tetragonal ordered LaSe0.5S0.5 (P4/mmm) by r2SCAN+rVV10 => λ at the reflectance dip 540 nm, R at the reflectance dip 19 %
Ti3Ni (Pm-3n) by r2SCAN => λ at the reflectance dip 440 nm, R at the reflectance dip 47 %